Simulation summary

Compound & Space group & System & Functional & Result \\
\hline
Rb2In3Re5O20 & C2/c & - & r²SCAN & mean surface energy of the equilibrium shape 0.14 J/m²; share of the equilibrium shape on its main form of face 32 %; flatness of the equilibrium shape 1.03; elongation of the equilibrium shape 1.1; sphericity of the equilibrium shape 0.91; formation energy of a 5 nm particle -1.746 eV per atom \\
KUSe$_3$ & Pnma & - & r2SCAN+rVV10 & mean surface energy of the equilibrium shape 0.37 J/m²; share of the equilibrium shape on its main form of face 56 %; flatness of the equilibrium shape 1.24; elongation of the equilibrium shape 2.25; formation energy of a 5 nm particle -1.295 eV per atom \\
KNaCaLu$_4$O$_8$ & P2$_1$/m & - & r²SCAN & mean surface energy of the equilibrium shape 0.65 J/m²; share of the equilibrium shape on its main form of face 54 %; flatness of the equilibrium shape 2.79; elongation of the equilibrium shape 1.03; sphericity of the equilibrium shape 0.72; formation energy of a 5 nm particle -3.189 eV per atom \\
Y$_3$U$_2$O$_{10}$ & C2/m & - & r²SCAN & mean surface energy of the equilibrium shape 0.857 J/m²; share of the equilibrium shape on its main form of face 58 %; flatness of the equilibrium shape 1.08; elongation of the equilibrium shape 1.14; sphericity of the equilibrium shape 0.84; formation energy of a 5 nm particle -3.662 eV per atom \\
YScSi & I4/mmm & - & r²SCAN & mean surface energy of the equilibrium shape 1.19 J/m²; flatness of the equilibrium shape 1.2; elongation of the equilibrium shape 1; sphericity of the equilibrium shape 0.92; formation energy of a 5 nm particle -0.514 eV per atom \\
rutile HfO2 & P42/mnm & face: (3 0 1) & r2SCAN+rVV10 & mean surface energy of the equilibrium shape 1.71 J/m²; share of the equilibrium shape on its main form of face 39 %; flatness of the equilibrium shape 1; elongation of the equilibrium shape 1.23; sphericity of the equilibrium shape 0.93; formation energy of a 5 nm particle -3.639 eV per atom \\